DFT results

Formula; Space group; System; Theory; Remark; Result
SnGe4Se2Te3; R3m; (11-20) surface, 8.3 Å film; MS-PBEl; -; surface ionization energy 4.6 eV
monoclinic Mg3Pd4Al7; #12; -; r2SCAN meta-GGA; -; "CIE 1976 lightness 86; CIE a* 1; CIELAB b* 2; CIELAB chroma 2"
rhombohedral FrYS2; #166; -; r2SCAN+rVV10 shifted to the HSE06 gap; -; "optical absorption edge at 1 μm⁻¹ (direct transitions only) 3.51 eV; theoretical absorption edge offset above E_g 0.49 eV; optical absorption edge at 10 μm⁻¹ (direct transitions only) 3.72 eV; direct optical absorption coefficient α at λ = 589 nm 0.00 per μm; ideal solar cell efficiency for a 0.5 μm thick absorber with direct absorption only 1.0 %"
monoclinic Bi3GaO6; #14; -; r2SCAN meta-GGA; -; "G_VRH 52.78 GPa; aggregate Young's modulus Y (VRH) 140.6 GPa; Hill-averaged Poisson ratio 0.332; polycrystalline P-wave velocity 4.707 km s⁻¹; polycrystalline transverse sound velocity 2.358 km s⁻¹"
hexagonal Sr3Ca3As4P2; #189; -; r2SCAN+rVV10; -; "electron occupation of the 4s subshell per arsenic atom 1.7; arsenic 4s band centre (filled states only, valence band top at zero) -10.29 eV; electron occupation of the 4p subshell per arsenic atom 4.5; arsenic 4p band centre (filled states only, valence band top at zero) -2.18 eV; electron occupation of the 3p subshell per phosphorus atom 4.5; phosphorus 3p band centre (filled states only, valence band top at zero) -2.38 eV"
orthorhombic HgP2; #33; Hg-site Cd (Cd_Hg), 12.5% Cd doping; HSE06 hybrid DFT; -; "unit cell dimension a 9.863 angstrom; lattice parameter b 5.436 angstrom; c 5.169 angstrom; avg. dopant–NN distance (4 neighbors) 2.583 angstrom; volume change per atom 0.230 %"
Dy-211 (BaDy2CuO5); -; -; GGA-PBE; "in its own antiferromagnetic order; 4f moments left out"; total magnetic moment per atom 0.0 μB per atom
monoclinic K3Ca2UO6; #12; -; r2SCAN+U; -; "rms displacement of U along the a axis at 298 K 0.060 angstrom; root-mean-square displacement of uranium atoms along b at 298 K 0.059 angstrom; square root of the c-axis mean-square displacement (MSD) of U at 298 K 0.069 angstrom; rms displacement of O along the a axis at 298 K 0.086 angstrom; root-mean-square displacement of oxygen atoms along b at 298 K 0.085 angstrom; square root of the c-axis mean-square displacement (MSD) of O at 298 K 0.089 angstrom"
monoclinic Cs2Rb4ZnFeO5; #8; -; r2SCAN+U; -; "electric field gradient V_zz at Zn 20.2 ×10²¹ V/m²; EFG asymmetry (Zn) 0.27; absolute value of the nuclear quadrupole coupling constant of zinc 59.4 MHz; frequency of the uppermost Zn NQR line 17.6 MHz; electric field gradient V_zz at Fe 6.63 ×10²¹ V/m²; EFG asymmetry (Fe) 0.69"
trigonal SrCaVF6; #163; -; r2SCAN+U; -; "single-axis rms displacement u_rms (Sr, 298 K) 0.102 angstrom; single-axis rms displacement u_rms (Ca, 298 K) 0.110 angstrom; single-axis rms displacement u_rms (V, 298 K) 0.097 angstrom; single-axis rms displacement u_rms (F, 298 K) 0.136 angstrom"
1L-ZrSeS/1L-WSSe; -; -; HSE06 with r2SCAN's spin-orbit shift; -; "theoretical band gap E_g of the bottom layer 1.904 eV; theoretical band gap E_g of the top layer 1.376 eV"
rhombohedral Cs4OsO6; #167; -; r2SCAN shifted to the HSE06 gap; -; "optical absorption edge at 1 μm⁻¹ (direct transitions only) 2.95 eV; theoretical absorption edge offset above E_g 0.15 eV; optical absorption edge at 10 μm⁻¹ (direct transitions only) 3.09 eV; direct optical absorption coefficient α at λ = 589 nm 0.00 per μm; ideal solar cell efficiency for a 0.5 μm thick absorber with direct absorption only 5.2 %"
cubic InAl3P4; #215; (110) slab, outermost layer P, subsurface 2 Al, from the bulk band edges; HSE06 hybrid DFT; -; surface electron affinity χ 3.7 eV
tetragonal BaCo4Sn6; #121; -; r2SCAN meta-GGA; -; "Curie temp. 98 K; MFA critical temperature T_c 112 K; Weiss temperature θ_W 112 K; magnon bandwidth 184 meV"
triclinic C6H12Li2O12S2; #2; -; r2SCAN+rVV10; without LO-TO splitting; highest Γ-point phonon frequency 3677 cm⁻¹
PdPt3Se4; C2/m; -; GGA-PBEsol; -; ΔE_f -0.1 eV atom⁻¹